First-principles data

| crystal | symmetry | case | functional | remark | result |
|---|---|---|---|---|---|
| ScCu12 | I4/mmm, No. 139 | - | r2SCAN meta-GGA | - | volume-specific absorption cross-section σ_abs/V of a small sphere in H₂O (400–700 nm) 17 μm²/μm³; volume-specific absorption cross-section σ_abs/V of a small sphere in H₂O (700–1350 nm) 3.0 μm²/μm³ |
| Ga2AlP3 | I-4m2, No. 119 | ε_biax = +2% in the (001) plane | PBEsol+D3(BJ)+SOC | - | theoretical direct band gap 1.408 eV |
| Ti2PtZn2 | I4/mmm | - | r2SCAN meta-GGA | - | perceptual lightness L* 77; CIE 1976 a* coordinate 1; colour coordinate b* 5; chroma C* 5 |
| MgAg2Sn | P4/mmm | - | HSE06 hybrid DFT | doubtful | average band velocity magnitude at E_F 12.24 10⁵ m/s |